{"compound": "tetragonal Rh5 Sc1 Ti4", "space_group": "P4/mmm", "method": "r2SCAN meta-GGA", "shear modulus G [GPa]": 39.7, "E [GPa]": 111, "Poisson coefficient": 0.40, "density ρ [g/cm³]": 8.23, "hydrostatic bulk modulus [GPa]": 172, "Ranganathan–Ostoja-Starzewski anisotropy index": 1.1}